Simulation summary

At the DFT (PBEsol) level, GaO8Sc3Zn2 (space group #166) shows a unit cell volume (hexagonal axes) of 481.4 Å³, a number of formula units Z of 3 and a volume per atom of 11.46 Å³. At the DFT (PBEsol) level, B2SbAs (space group P3m1) shows a unit cell volume (Z = 1) of 62.55 Å³ and a volume per atom of 15.64 Å³. At the DFT (PBEsol) level, N2NbTa (space group #8) shows a unit cell volume (16 atoms) of 205.4 Å³. According to DFT (r2SCAN), I6In2NaY (space group #146) has a unit cell volume (hexagonal axes, 30 atoms) of 1296 Å³ and a volume per atom of 43.21 Å³. According to DFT (PBE), rock salt BrK has a unit cell volume (8 atoms) of 301.9 Å³. At the DFT (PBEsol) level, CaInNSr2 (space group #123) shows a unit cell volume of 133.8 Å³ and a number of atoms in the cell of 5. At the DFT-LDA level, SSi (space group #36) shows a unit cell volume (8 atoms) of 165.6 Å³ and a volume per atom of 20.71 Å³. At the DFT (r2SCAN) level, body-centered cubic Nb shows a unit cell volume (2 atoms) of 36.09 Å³. According to rev-vdW-DF2, LiHCl2 (space group P63/mmc) has a unit cell volume (8 atoms) of 154.1 Å³. According to hybrid DFT (HSE06), Mg2CoZn2Ag (space group C2/m) has a unit cell volume (12 atoms) of 191.2 Å³. At the PET-MAD-S 1.6 (machine-learned potential) level, AlAs2B3P2 (space group #160) shows a unit cell volume (hexagonal axes, 24 atoms) of 348.9 Å³. At the optB88-vdW level, Mo3Se8W (space group #44) shows a unit cell volume of 517.1 Å³ and a number of formula units Z of 2.